Calculated properties

Compound & Symmetry & Theory & Hole effective mass along b [m_0] & Hole effective mass at 5° from the a axis [m_0] & Effective hole mass along a direction tilted 5° from the normal to the a–b plane [m_0] \\
\hline
Ba$_2$Ag(PO$_4$)$_2$ & #12 & r²SCAN & 1.9 & 5.5 & 49 \\